First-principles data

At the HSEsol level, KNa2BiCl6 in R3 shows a cell volume (hexagonal axes) of 851.4 Å³ and a number of formula units Z of 3.

According to LDA, Rh3Ni in R-3m has a cell volume (hexagonal axes) of 151.1 Å³ and a number of formula units Z of 3.

At the MACE-MPA-0 (machine-learned potential) level, ScNbN2 in P63/mmc shows a cell volume of 88.29 Å³, a number of atoms in the cell of 8 and a volume per atom of 11.04 Å³.

According to rVV10, GaAlSeS in P3m1 has a cell volume of 95.66 Å³ and a number of formula units Z of 1.

At the rev-vdW-DF2 level, AlB5N6 in Amm2 shows a cell volume (24 atoms) of 237.4 Å³.

According to PBE, yttrium fluoride in Pnma has a cell volume (16 atoms) of 205.0 Å³.

According to PBE, L12 Ag3Au has a cell volume of 70.93 Å³, a number of formula units Z of 1 and a volume per atom of 17.73 Å³.

According to r²SCAN+rVV10, KMg2(HPO4)(PO4)·15H2O in P1 has a cell volume of 493.8 Å³ and a number of formula units Z of 1.

At the r²SCAN+rVV10 level, Al2SiAs2Se2 in P-42m shows a cell volume (14 atoms) of 320.5 Å³.

According to PBEsol, Sr2ZnTe2F2 in P-4m2 has a cell volume (Z = 1) of 163.0 Å³.

At the r²SCAN+D3(BJ)-ATM level, titanium dioxide in Pnma shows a cell volume (12 atoms) of 116.1 Å³.

According to r²SCAN+rVV10, LiCu4Mg10In5Te20 in I-4 has a cell volume of 2548 Å³ and a number of formula units Z of 2.

At the PBEsol level, SrSnO3 in R-3c shows a cell volume (hexagonal axes) of 399.0 Å³ and a number of formula units Z of 6.

According to PBEsol, Ag2ZrWO6 in R-3 has a cell volume (hexagonal axes, 30 atoms) of 365.9 Å³ and a volume per atom of 12.20 Å³.

According to SevenNet-0+D3(BJ) (machine-learned potential), Pb2ZnO3 in P-3m1 has a cell volume of 88.01 Å³ and a number of formula units Z of 1.

At the r²SCAN level, ZrNbCuSi2As2 in P4/nmm shows a cell volume (14 atoms) of 227.4 Å³.

At the GFN1-xTB (tight binding) level, In3AlNAs3 in P3m1 shows a cell volume of 181.5 Å³ and a number of atoms in the cell of 8.

According to PET-OMat-S (machine-learned potential), Lu2NBi in P4/nmm has a cell volume (Z = 2) of 176.7 Å³.

At the PBEsol level, ordered GeS0.25Se0.5Te0.25 in P4/mmm shows a cell volume of 176.5 Å³, a number of atoms in the cell of 8 and a volume per atom of 22.06 Å³.

At the GFN1-xTB (tight binding) level, InB3N3As in P3m1 shows a cell volume of 103.8 Å³ and a number of atoms in the cell of 8.

At the r²SCAN+D3(BJ)-ATM level, Sn2GeSiO8 in Imm2 shows a cell volume of 246.4 Å³ and a number of formula units Z of 2.

At the PBEsol level, ordered Ga0.5Al0.5P in P3m1 shows a cell volume of 81.19 Å³ and a number of atoms in the cell of 4.

According to AM05, ScPdCu4 in F-43m has a cell volume (Z = 4) of 317.3 Å³.

According to PBEsol, IrCu7 in P-6m2 has a cell volume of 104.0 Å³ and a number of formula units Z of 1.

At the r²SCAN level, ZrVC in C2/m shows a cell volume of 167.7 Å³ and a number of atoms in the cell of 12.

According to MACE-MPA-0 (machine-learned potential), In2GaAlO4 in P-3m1 has a cell volume of 103.8 Å³ and a number of formula units Z of 1.

At the r²SCAN level, orthorhombic rubidium perchlorate shows a cell volume (Z = 4) of 400.1 Å³ and a volume per atom of 16.67 Å³.

At the LDA level, SbN3 in R3 shows a cell volume (hexagonal axes, 12 atoms) of 147.2 Å³ and a volume per atom of 12.26 Å³.

According to HSE06+D3(BJ), TaPt2Se3Te3 in Cm has a cell volume of 409.4 Å³, a number of formula units Z of 2 and a volume per atom of 22.75 Å³.

At the HSE06 level, BaBe2O3 in P6/mmm shows a cell volume (6 atoms) of 81.72 Å³ and a volume per atom of 13.62 Å³.

According to r²SCAN, MnZnP in P4/nmm has a cell volume of 86.46 Å³ and a number of atoms in the cell of 6.

According to LDA, ordered Ca2Sn0.5Ge0.5S3 in C2/m has a cell volume (24 atoms) of 522.5 Å³.